Computed values

- YAg3Co4O12 [Im-3]: r2SCAN+U magnetic moment 0.0 μ_B/atom
- PdF$_5$ [C2/c, monoclinic]: r2SCAN+rVV10 magnetic moment 0.2 μ_B/atom
- ordered Mg$_{1.5}$Zn$_{0.5}$VO$_4$ [R$\bar{3}$m, rhombohedral]: PBEsol+SOC magnetic moment 0.1 μ_B/atom
- ZnBiO$_2$F [P4mm, tetragonal]: r2SCAN+rVV10 magnetic moment 0.0 μ_B/atom
- Sc3MgZn [Cmcm]: r²SCAN magnetic moment 0.2 μ_B/atom
- Mn$_3$MoHf$_2$ [R$\bar{3}$m, rhombohedral]: r²SCAN magnetic moment 0.7 μ_B/atom
- TiLi$_{11}$As$_5$ [Cm, monoclinic]: r²SCAN magnetic moment 0.0 μ_B/atom
- L12 Pd$_3$Fe, -2.4% strain applied along the [110] axis: r²SCAN magnetic moment 1.1 μ_B/atom [lab value: unstrained Pd3Fe (Cu3Au type, Pm-3m): saturation moment per atom 1 μB (approximate value)]